First-principles data

DFT-r2SCAN gives YIn(PO4)2 (space group I-4m2) a principal EFG component V_zz at the Y site of -1.95 ×10²¹ V/m², an EFG asymmetry parameter η at the Y site of 0.00, a principal EFG component V_zz at the In site of -3.93 ×10²¹ V/m², an EFG asymmetry parameter η at the In site of 0.00, a modulus of the indium nuclear quadrupole coupling e²Qq/h of 73.4 MHz and a highest NQR transition frequency for In of 12.2 MHz.

DFT-r2SCAN gives Ca3PdSn3Ge2 (calcium palladium tin germanide) (space group P-62m) a principal EFG component V_zz at the Ge site of -16.0 ×10²¹ V/m², an EFG asymmetry parameter η at the Ge site of 0.00, a modulus of the germanium nuclear quadrupole coupling e²Qq/h of 75.8 MHz and a highest NQR transition frequency for Ge of 12.6 MHz.

r2SCAN+rVV10 gives Rb2Ag2NpS4 (rubidium silver neptunium sulfide) (space group C2/m) a principal EFG component V_zz at the Rb site of -2.86 ×10²¹ V/m², an EFG asymmetry parameter η at the Rb site of 0.11, a modulus of the rubidium nuclear quadrupole coupling e²Qq/h of 9.23 MHz, a highest NQR transition frequency for Rb of 4.63 MHz, a principal EFG component V_zz at the Ag site of 1.82 ×10²¹ V/m² and an EFG asymmetry parameter η at the Ag site of 0.47.

r2SCAN+U predicts that KFe3(HAsO4)2(AsO4)2 (space group C2/c) has a principal EFG component V_zz at the K site of 1.96 ×10²¹ V/m², an EFG asymmetry parameter η at the K site of 0.29, a modulus of the potassium nuclear quadrupole coupling e²Qq/h of 2.85 MHz, a highest NQR transition frequency for K of 1.45 MHz, a principal EFG component V_zz at the H site of 3.69 ×10²¹ V/m² and an EFG asymmetry parameter η at the H site of 0.08.

DFT-r2SCAN gives Hf2RhCu intermetallic (space group P4/mmm) a principal EFG component V_zz at the Cu site of -2.36 ×10²¹ V/m², an EFG asymmetry parameter η at the Cu site of 0.00, a modulus of the copper nuclear quadrupole coupling e²Qq/h of 12.6 MHz and a highest NQR transition frequency for Cu of 6.29 MHz.

DFT-r2SCAN predicts that YSc2CBi (space group P4/mmm) has a principal EFG component V_zz at the Y site of -22.0 ×10²¹ V/m², an EFG asymmetry parameter η at the Y site of 0.00, a principal EFG component V_zz at the Sc site of -12.5 ×10²¹ V/m², an EFG asymmetry parameter η at the Sc site of 0.02, a modulus of the scandium nuclear quadrupole coupling e²Qq/h of 66.4 MHz and a highest NQR transition frequency for Sc of 14.2 MHz.

DFT-r2SCAN predicts that BaPbF4 (barium lead fluoride) (space group P4/mmm) has a principal EFG component V_zz at the F site of 2.26 ×10²¹ V/m² and an EFG asymmetry parameter η at the F site of 0.79.

r2SCAN+rVV10 gives Ba2AsTe5 (space group Cm) a principal EFG component V_zz at the Ba site of 1.93 ×10²¹ V/m², an EFG asymmetry parameter η at the Ba site of 0.42, a modulus of the barium nuclear quadrupole coupling e²Qq/h of 11.0 MHz, a highest NQR transition frequency for Ba of 5.67 MHz, a principal EFG component V_zz at the As site of 9.07 ×10²¹ V/m² and an EFG asymmetry parameter η at the As site of 0.05.

DFT-r2SCAN gives Na3CeV2Se6 (sodium cerium vanadium selenide) (space group C2/m) a principal EFG component V_zz at the V site of -2.54 ×10²¹ V/m², an EFG asymmetry parameter η at the V site of 0.51, a modulus of the vanadium nuclear quadrupole coupling e²Qq/h of 3.20 MHz and a highest NQR transition frequency for V of 0.667 MHz.

r2SCAN+rVV10 gives MgGaBi2 intermetallic (space group P4/mmm) a principal EFG component V_zz at the Mg site of 0.18 ×10²¹ V/m², an EFG asymmetry parameter η at the Mg site of 0.00, a modulus of the magnesium nuclear quadrupole coupling e²Qq/h of 0.888 MHz, a highest NQR transition frequency for Mg of 0.266 MHz, a principal EFG component V_zz at the Ga site of -1.61 ×10²¹ V/m² and an EFG asymmetry parameter η at the Ga site of 0.00.

r2SCAN+rVV10 predicts that C15H17N3O (space group P-1) has a principal EFG component V_zz at the O site of -17.8 ×10²¹ V/m², an EFG asymmetry parameter η at the O site of 0.25, a modulus of the oxygen nuclear quadrupole coupling e²Qq/h of 11.0 MHz and a highest NQR transition frequency for O of 3.26 MHz.

r2SCAN+rVV10 predicts that Cs5KI6 (cesium potassium iodide) (space group C2/m) has a principal EFG component V_zz at the K site of 0.103 ×10²¹ V/m², an EFG asymmetry parameter η at the K site of 0.28, a modulus of the potassium nuclear quadrupole coupling e²Qq/h of 0.150 MHz and a highest NQR transition frequency for K of 0.076 MHz.

DFT-r2SCAN gives SrZnOSe (space group Pnma) a principal EFG component V_zz at the Sr site of 7.00 ×10²¹ V/m², an EFG asymmetry parameter η at the Sr site of 0.91, a modulus of the strontium nuclear quadrupole coupling e²Qq/h of 51.6 MHz, a highest NQR transition frequency for Sr of 7.99 MHz, a principal EFG component V_zz at the Zn site of -6.98 ×10²¹ V/m² and an EFG asymmetry parameter η at the Zn site of 0.32.

r2SCAN+rVV10 gives Na3PtSb2 (sodium platinum antimonide) (space group Immm) a principal EFG component V_zz at the Sb site of 32.3 ×10²¹ V/m², an EFG asymmetry parameter η at the Sb site of 0.35, a modulus of the antimony nuclear quadrupole coupling e²Qq/h of 424 MHz and a highest NQR transition frequency for Sb of 124 MHz.

DFT-r2SCAN gives Sr2Pd4Sb3 (strontium palladium antimonide) (space group Cmce) a principal EFG component V_zz at the Sr site of 2.61 ×10²¹ V/m², an EFG asymmetry parameter η at the Sr site of 0.20, a modulus of the strontium nuclear quadrupole coupling e²Qq/h of 19.2 MHz and a highest NQR transition frequency for Sr of 3.20 MHz.

DFT-r2SCAN predicts that Fe2TiSi (iron titanium silicide) (space group P4/mmm) has a principal EFG component V_zz at the Fe site of -2.05 ×10²¹ V/m², an EFG asymmetry parameter η at the Fe site of 0.95, a principal EFG component V_zz at the Ti site of -2.31 ×10²¹ V/m², an EFG asymmetry parameter η at the Ti site of 0.00, a modulus of the titanium nuclear quadrupole coupling e²Qq/h of 13.8 MHz and a highest NQR transition frequency for Ti of 2.96 MHz.

r2SCAN+U predicts that Sr2CoHfO6 (space group P4/mmm) has a principal EFG component V_zz at the Sr site of -0.47 ×10²¹ V/m², an EFG asymmetry parameter η at the Sr site of 0.00, a modulus of the strontium nuclear quadrupole coupling e²Qq/h of 3.45 MHz, a highest NQR transition frequency for Sr of 0.575 MHz, a principal EFG component V_zz at the Co site of 9.50 ×10²¹ V/m² and an EFG asymmetry parameter η at the Co site of 0.00.

DFT-r2SCAN predicts that Fe3Co4Ir (space group P4/mmm) has a principal EFG component V_zz at the Co site of -0.60 ×10²¹ V/m², a modulus of the cobalt nuclear quadrupole coupling e²Qq/h of 6.14 MHz and a highest NQR transition frequency for Co of 1.31 MHz.

DFT-r2SCAN gives Sc4BiPSe2 (space group P2/m) a principal EFG component V_zz at the Bi site of 5.74 ×10²¹ V/m², an EFG asymmetry parameter η at the Bi site of 0.45, a modulus of the bismuth nuclear quadrupole coupling e²Qq/h of 58.5 MHz, a highest NQR transition frequency for Bi of 9.60 MHz, a principal EFG component V_zz at the P site of -0.35 ×10²¹ V/m² and an EFG asymmetry parameter η at the P site of 0.84.

r2SCAN+U predicts that CaCuPtO4 (space group Imma) has a principal EFG component V_zz at the Ca site of -1.30 ×10²¹ V/m², an EFG asymmetry parameter η at the Ca site of 0.08, a modulus of the calcium nuclear quadrupole coupling e²Qq/h of 1.29 MHz, a highest NQR transition frequency for Ca of 0.276 MHz, a principal EFG component V_zz at the Cu site of -14.3 ×10²¹ V/m² and an EFG asymmetry parameter η at the Cu site of 0.22.

DFT-r2SCAN predicts that Rb2NaRhF6 (rubidium sodium rhodium fluoride) (space group Fm-3m) has a principal EFG component V_zz at the Rb site of 0.00 ×10²¹ V/m², a principal EFG component V_zz at the Na site of 0.00 ×10²¹ V/m², a principal EFG component V_zz at the Rh site of 0.00 ×10²¹ V/m², a principal EFG component V_zz at the F site of 14.3 ×10²¹ V/m² and an EFG asymmetry parameter η at the F site of 0.00.

DFT-r2SCAN gives Pt12InSb3 (platinum indium antimonide) (space group Fmm2) a principal EFG component V_zz at the In site of -1.54 ×10²¹ V/m², an EFG asymmetry parameter η at the In site of 0.81, a modulus of the indium nuclear quadrupole coupling e²Qq/h of 28.7 MHz and a highest NQR transition frequency for In of 4.51 MHz.

DFT-r2SCAN predicts that LaMgGa2Al2 (space group P-3m1) has a principal EFG component V_zz at the La site of -2.87 ×10²¹ V/m², an EFG asymmetry parameter η at the La site of 0.00, a modulus of the lanthanum nuclear quadrupole coupling e²Qq/h of 14.3 MHz, a highest NQR transition frequency for La of 3.06 MHz, a principal EFG component V_zz at the Mg site of -0.43 ×10²¹ V/m² and an EFG asymmetry parameter η at the Mg site of 0.00.

DFT-r2SCAN predicts that Ga2MoO4(SeO3)2 (space group Pnma) has a principal EFG component V_zz at the Ga site of 3.16 ×10²¹ V/m², an EFG asymmetry parameter η at the Ga site of 0.66, a modulus of the gallium nuclear quadrupole coupling e²Qq/h of 13.1 MHz, a highest NQR transition frequency for Ga of 6.99 MHz, a principal EFG component V_zz at the Mo site of -10.7 ×10²¹ V/m² and an EFG asymmetry parameter η at the Mo site of 0.66.

DFT-r2SCAN predicts that ZrAu2 (space group P6/mmm) has a principal EFG component V_zz at the Zr site of 4.05 ×10²¹ V/m², an EFG asymmetry parameter η at the Zr site of 0.00, a modulus of the zirconium nuclear quadrupole coupling e²Qq/h of 17.2 MHz and a highest NQR transition frequency for Zr of 5.17 MHz.

DFT-r2SCAN predicts that delafossite AuAlO2 (space group R-3m) has a principal EFG component V_zz at the Al site of 1.38 ×10²¹ V/m², an EFG asymmetry parameter η at the Al site of 0.00, a modulus of the aluminum nuclear quadrupole coupling e²Qq/h of 4.88 MHz, a highest NQR transition frequency for Al of 1.46 MHz, a principal EFG component V_zz at the O site of 5.52 ×10²¹ V/m² and an EFG asymmetry parameter η at the O site of 0.00.

DFT-r2SCAN gives V2MoFe intermetallic (space group P4/mmm) a principal EFG component V_zz at the V site of 0.96 ×10²¹ V/m², an EFG asymmetry parameter η at the V site of 0.55, a modulus of the vanadium nuclear quadrupole coupling e²Qq/h of 1.20 MHz, a highest NQR transition frequency for V of 0.250 MHz, a principal EFG component V_zz at the Mo site of -5.80 ×10²¹ V/m² and an EFG asymmetry parameter η at the Mo site of 0.00.

r2SCAN+rVV10 gives SrAs2 (strontium arsenide) (space group Pnma) a principal EFG component V_zz at the Sr site of -1.73 ×10²¹ V/m², an EFG asymmetry parameter η at the Sr site of 0.76, a modulus of the strontium nuclear quadrupole coupling e²Qq/h of 12.8 MHz and a highest NQR transition frequency for Sr of 2.03 MHz.

DFT-r2SCAN predicts that HfSb2 (hafnium diantimonide) (space group P4/nmm) has a principal EFG component V_zz at the Hf site of -11.7 ×10²¹ V/m², an EFG asymmetry parameter η at the Hf site of 0.00, a modulus of the hafnium nuclear quadrupole coupling e²Qq/h of 954 MHz and a highest NQR transition frequency for Hf of 204 MHz.

DFT-r2SCAN gives Ba4Ni3CoS8 (barium nickel cobalt sulfide) (space group Amm2) a principal EFG component V_zz at the Co site of 5.32 ×10²¹ V/m², an EFG asymmetry parameter η at the Co site of 0.86, a modulus of the cobalt nuclear quadrupole coupling e²Qq/h of 54.0 MHz and a highest NQR transition frequency for Co of 10.7 MHz.

DFT-r2SCAN predicts that Gd2Be2GeSi (space group P-6m2) has a principal EFG component V_zz at the Gd site of 0.75 ×10²¹ V/m², an EFG asymmetry parameter η at the Gd site of 0.00, a modulus of the gadolinium nuclear quadrupole coupling e²Qq/h of 23.0 MHz, a highest NQR transition frequency for Gd of 11.5 MHz, a principal EFG component V_zz at the Ge site of 2.11 ×10²¹ V/m² and an EFG asymmetry parameter η at the Ge site of 0.00.

DFT-r2SCAN gives Co4RuAl5 intermetallic (space group P4/mmm) a principal EFG component V_zz at the Ru site of 3.08 ×10²¹ V/m², an EFG asymmetry parameter η at the Ru site of 0.74, a modulus of the ruthenium nuclear quadrupole coupling e²Qq/h of 34.2 MHz and a highest NQR transition frequency for Ru of 9.45 MHz.